Calculated properties

We ran r2SCAN on orthorhombic CaYPtAu (Amm2, no. 38) and found that its principal EFG component Vzz at the Ca site is 0.70 ×10²¹ V/m², its asymmetry parameter of the electric field gradient at Ca is 0.17, its magnitude of e²qQ/h at the Ca site is 0.691 MHz, its highest Ca NQR frequency is 0.148 MHz, its principal EFG component Vzz at the Y site is -3.43 ×10²¹ V/m² and its asymmetry parameter of the electric field gradient at Y is 0.91.
We ran r2SCAN on tetragonal Ba2Au4InSi3 (P-4m2, no. 115) and found that its principal EFG component Vzz at the Ba site is 4.42 ×10²¹ V/m², its asymmetry parameter of the electric field gradient at Ba is 0.42, its magnitude of e²qQ/h at the Ba site is 25.2 MHz, its highest Ba NQR frequency is 13.0 MHz, its principal EFG component Vzz at the In site is -8.45 ×10²¹ V/m² and its asymmetry parameter of the electric field gradient at In is 0.00.